C18H34N4NiO14 in P-1 / r2SCAN+rVV10 / nearest neighbours (H–O): 0.98 Å / nearest neighbours (N–H): 1.03 Å / nearest neighbours (H–C): 1.08 Å / nearest neighbours (C–O): 1.26 Å / nearest neighbours (N–C): 1.33 Å / nearest neighbours (C–C): 1.36 Å
Na7Al(CO3)2(HCO3)2F4 in P-1 / DFT (r2SCAN) / elastic constant (C45): -16.8 GPa / elastic constant (C46): -1.8 GPa / elastic constant (C56): 1.3 GPa
Ba4As2Te in I-42d / the study of doping limits (r2SCAN+rVV10, against HSE06's band edges) / p-type doping limit above the valence-band top: 0.21 eV
PbTa7O19 in P-6c2 / DFT (r2SCAN) / formation energy: -2.91 eV/atom
CaZrGe2O7 in C2 / DFT (r2SCAN) / elastic constant (C44): 22.0 GPa / elastic constant (C55): 75.3 GPa / elastic constant (C66): 50.5 GPa / elastic constant (C15): -8.0 GPa / elastic constant (C25): 37.5 GPa / elastic constant (C35): 22.0 GPa
CaNb16O40 (calcium niobium oxide) in I4/mmm / DFT (r2SCAN) / density: 4.52 g/cm³ / energy above competing phases: 17 meV/atom / cohesive energy: 6.74 eV/atom / states at Fermi level: 0.09 per eV per atom
Bi2MgO5 (bismuth magnesium oxide) in Pbca, Mg vacancy (VMg) / r2SCAN with HSE06 band edges (remark: further charges may be stable) / zero phonon line (hole capture at charge +2): 0.96 eV / classical barrier to nonradiative capture (hole capture at charge +2): 0.05 eV
Hf2Zr2RuRh3 in Cm, 2 + 2 superlattice / hybrid DFT (HSE06) / density of states within about 0.4 eV of the Fermi level: 0.326 states/eV per atom